Calculated properties

Within r2SCAN, quasi-harmonic to first order, at constant pressure, with the electrons' part, if any, Mg2ZnTe3 (Cc) is found to have a C_p(300 K) from r2SCAN of 142.8 J/(mol K). Within r2SCAN, quasi-harmonic to first order, at constant pressure, with the electrons' part, if any, ε-NiIn is found to have a C_p(300 K) from r2SCAN of 49.0 J/(mol K). Within r2SCAN, quasi-harmonic to first order, at constant pressure, with the electrons' part, if any, Li3NbO4 (I-42m) is found to have a C_p(300 K) from r2SCAN of 148.0 J/(mol K). K2Ba2Mg7Ga4F24 (Fd-3m) was studied in r2SCAN, quasi-harmonic to first order, at constant pressure, with the electrons' part, if any, where its C_p(300 K) from r2SCAN equals 881 J/(mol K). Within r2SCAN, quasi-harmonic to first order, at constant pressure, with the electrons' part, if any, stannite Cu2BeSnS4 is found to have a C_p(300 K) from r2SCAN of 176.8 J/(mol K). Within r2SCAN, quasi-harmonic to first order, at constant pressure, with the electrons' part, if any, Ca3ZnAl6O13 (R3m) is found to have a C_p(300 K) from r2SCAN of 400 J/(mol K). Within r2SCAN, quasi-harmonic to first order, at constant pressure, with the electrons' part, if any, BeTe (F-43m) is found to have a C_p(300 K) from r2SCAN of 42.0 J/(mol K). BeGaBO4 (I2_12_12_1) was studied in r2SCAN, quasi-harmonic to first order, at constant pressure, with the electrons' part, if any, where its C_p(300 K) from r2SCAN equals 100.8 J/(mol K).